Calculated properties

According to PBE0, the complex formed by a vacancy on the Zn sublattice and F substituting for O in zincite (ZnO) has an E_bind (energy released on pairing) for (F_O–V_Zn)[+] from F_O[+] + V_Zn[0] of 0.95 eV, an E_bind (energy released on pairing) for (F_O–V_Zn)[0] from F_O[+] + V_Zn[-] of 1.33 eV and an E_bind (energy released on pairing) for (F_O–V_Zn)[-] from F_O[+] + V_Zn[2-] of 1.66 eV.
According to PBE0, N on O's site next to a vacancy of La in hexagonal La2O3 (P-3m1) (remark: the host may rearrange around N_O(+3); N_O(+3) may not be converged; the host may rearrange around v_La(-1)) has an E_bind (energy released on pairing) for (N_O–V_La)[2+] from N_O[3+] + V_La[-] of 4.60 eV.